Calculated properties

At the DFT (r2SCAN) level, Sc6Sn2CN [P4/mmm] shows an interband part of Im ε(ω) at a photon energy of 3 eV of 12 and an interband part of Im ε(ω) at a photon energy of 5 eV of 9.3. According to DFT (r2SCAN), AuSbAs [P213] has a cell volume per atom of 23 Å³/atom. At the DFT (r2SCAN) level, the (001) surface of KCa(NH2)3 [P21/c] (ending in H over NH (out of NH3), 2 H (out of NH3), N and K) shows a γ_surf of 0.3 J m-2. At the hybrid DFT (HSE06) level, the neutral Vac(Se) defect in CdBe2Se3 [Fdd2] (under selenium-rich conditions) shows a defect formation enthalpy ΔHf of 3.0 eV. At the r²SCAN+rVV10 level, Zn2OSe [P3] shows a formation enthalpy of -1.2 eV atom⁻¹. At the DFT (r2SCAN) level, KCrSe2 [R-3m] shows a minimum chromium–selenium bond distance d_min of 2.59 angstrom and a minimum potassium–selenium bond distance d_min of 3.23 angstrom. At the CHGNet 0.3.0 (machine-learned potential) level, Ba3Cu2O5 [Immm] shows a bulk elastic modulus of 87 GPa. At the hybrid DFT (HSE06) level, NaBaCr2F9 [P21/c] shows a theoretical electronic band gap of 5.6 eV. At the DFT (r2SCAN) level, LiSr2ReO6 [I4/m] shows a max. phonon frequency of 836 cm^-1, a phonon band center of 331 cm^-1, a Debye temperature from the mean phonon frequency of 636 K, a max. phononic bandgap width of 98 cm^-1, a phonon zero-point energy EZP of 61.6 meV atom⁻¹ and a specific heat cv at 298 K of 0.421 J/(g K). According to DFT (r2SCAN), the filled skutterudite LaRu4As12(211) surface [Im-3] (outermost layer As, subsurface As and As) has a work function of 5.0 eV. According to DFT (r2SCAN), Mn2FeF9 [C2/c] has a net magnetic moment μ of 1.1 μB per atom. At the DFT (r2SCAN) level, BaIn2Sn2 [I4/mmm] shows a mean atoms-in-molecules (AIM) charge on Ba of 1.29 e, a mean atoms-in-molecules (AIM) charge on In of -0.14 e and a mean atoms-in-molecules (AIM) charge on Sn of -0.51 e. According to DFT (r2SCAN), Ga4GeO4 [I-4] has a bulk elastic modulus of 85 GPa. According to PET-MAD-S 1.6 (machine-learned potential), SrPbSe2 [R-3m] has a cell volume per atom of 30 Å³/atom. At the TASK level, TlHgInCl6 [P312] shows a conduction-band effective mass of 1.54 mₑ. According to DFT (r2SCAN), ReP4 [Pbca] has an elastic modulus c44 of 185 GPa, an elastic modulus c55 of 95.9 GPa and an elastic modulus c66 of 123 GPa. According to HSE06 fit to orders, Monte Carlo, W2O5 [C2/c] (transition: Néel) has a Néel temperature from HSE06 energy mapping of 228 K. At the DFT (r2SCAN) level, Er3GaS6 [Cmc21] (remark: 4f levels left out) shows an E_above_hull of 0.0 meV atom⁻¹ and a D_calc of 5.71 g/cc. In the lab, it shows a density of 5.83 g/cm³ (orthorhombic, X-ray density). According to DFT (r2SCAN), lenaite (AgFeS2) (for T = 300 K) has a median free path ℓ of the phonons that carry heat of 33 nm, a median group speed of heat-conducting phonon modes of 1.6 km/s and a median relaxation time of heat-carrying phonons of 18 ps. According to DFT (r2SCAN), Y2RuIr3Si4 [P-4m2] (remark: metallic, and in good metals electrons carry most of the heat) has a Pugh's ductility index (B/G) of 3.22, a longitudinal sound velocity of 5.24 km/s, a vt of 2.46 km/s, a Debye sound velocity vD of 2.77 km/s, a ΘD of 323 K and a glass limit of κ_lat of 0.87 W/(m·K). At the SevenNet-0 (machine-learned potential) level, PdAlO2 [R-3m] shows a cell volume per atom of 11 Å³/atom. At the r²SCAN+U level, Sr2FeRhO6 [R-3] shows a minimum rhodium–oxygen bond distance d_min of 1.95 angstrom, a minimum iron–oxygen bond distance d_min of 1.99 angstrom and a minimum strontium–oxygen bond distance d_min of 2.59 angstrom. At the hybrid DFT (HSE06) level, SiO2 [Cmc21] shows an ion-clamped dielectric constant of 1.95, an index of refraction of 1.40, a n_max − n_min of 0.014, a below-gap reflectance of 0.027 and an electronic part of the polarisability (αel) of 2.95 Å³ per formula unit. When SiO2 (amorphous, fused silica) is measured, the refractive index is 1.459 (fiber). When SiO2 (phase not stated) is measured, the electronic permittivity is 2.37. When SiO2 (quartz, P3121) is measured, the size of the birefringence is 0.009 (approximate value). At the DFT (r2SCAN) level, LaYRhPd [Amm2] shows a cell volume per atom of 23 Å³/atom.